DFT results

| Crystal | Symmetry | System | Theory | Result |
|---|---|---|---|---|
| Cs4LuSc3O8 | P1 | temperature: 300, mass of: Lu, mass: 45.0 | Boltzmann equation in r2SCAN, with Lu's mass set to 45 | share of the lattice thermal conductivity that is tunnelling between modes at 300 K by the Boltzmann equation in r2SCAN, with one element's mass changed 47 %; share of the heat-carrying phonons' scattering that is by four-phonon collisions at 300 K by the Boltzmann equation in r2SCAN, with one element's mass changed 24 %; free path beyond which half of the heat is carried at 300 K by the Boltzmann equation in r2SCAN, with one element's mass changed 1.1 nm |
| monoclinic Rh2MgO4 | #10 | temperature: 300, grain: 20, mass of: Mg, mass: 40.1 | Boltzmann equation in r2SCAN, with Mg's mass set to 40.1 | share of the lattice thermal conductivity that is tunnelling between modes at 300 K by the Boltzmann equation in r2SCAN, with one element's mass changed 2 %; share of the heat-carrying phonons' scattering that is by four-phonon collisions at 300 K by the Boltzmann equation in r2SCAN, with one element's mass changed 9 %; free path beyond which half of the heat is carried at 300 K by the Boltzmann equation in r2SCAN, with one element's mass changed 26.4 nm; mean lattice thermal conductivity in grains of 20 nm at 300 K by the Boltzmann equation in r2SCAN, with one element's mass changed 6.80 W/(m K) |